DFT-r2SCAN run on (0001)-oriented hexagonal Ru3Ir surface (space group P6_3/mmc) (remark: on (0001), O next to Ru, H to Ir) finished: DFT-r2SCAN reaction barrier for H2O dissociation starting from the free molecule and clean surface = 0.22 eV, activation barrier Ea for H2O(ads) dissociation calculated with the r2SCAN functional = 0.77 eV, energy of the H2O dissociation transition state with the r2SCAN functional = 0.22 eV, r2SCAN energy of H2O fragments coadsorbed on neighboring sites = -1.19 eV
DFT-r2SCAN run on (100)-oriented orthorhombic Li2LaOs2O7 surface (space group Cmc2_1) (remark: on (100), with the saddle 0.68 eV below the gas) finished: DFT-r2SCAN reaction barrier for H2O dissociation starting from the free molecule and clean surface = 0.00 eV